When SrHf4P6O24 (R-3) is calculated with DFT (r2SCAN), the calculated band gap Eg is 5.84 eV.
We ran DFT (r2SCAN) on Ga3RuZr3Ge2 (P-62m) and found that its ρ is 7.77 g/cm3.
When delta-tungsten(VI) oxide is calculated with r²SCAN with spin–orbit coupling, the spin-splitting energy ΔE (VB) is 0.00 meV, the VB spin-splitting coefficient α is 0.00 eV Å, the spin-orbit-induced spin splitting in the conduction band is 0.00 meV and the linear spin-splitting coefficient of the conduction band is 0.00 eV Å.
We ran DFT (r2SCAN) on GaVTa (Imma) and found that its maximum atomic magnetic moment μ_max is 0.65 Bohr magnetons, its saturation magnetization is 0.00 T, its spin polarization ratio at the Fermi energy (absolute value) is 0.00 % and its FM stabilisation energy against the most favourable competing order is -9 meV per magnetic atom.
We ran DFT (r2SCAN) on Pb2KIO6 (P2_1/c) and found that its E(VB) − E(VB−1) is 0.00 eV.
When W on Hf's site in HfO2 (Pca21) is calculated with PBE0, the (2+/+) level relative to the valence band maximum is 3.38 eV, the (+/0) level relative to the valence band maximum is 3.82 eV, the acceptor ionization energy (0/-) is 5.25 eV and the (-/3-) level relative to the valence band maximum is 5.57 eV.
We ran rSCAN on CoAgCs2I4Cl2 (C2/m) (remark: doubtful: it includes the strain energy of another functional's geometry) and found that its ΔHf is -1.09 eV per atom.
We ran DFT (r2SCAN) on Al3Au4La (P4/mmm) and found that its ΔHf is -0.59 eV per atom.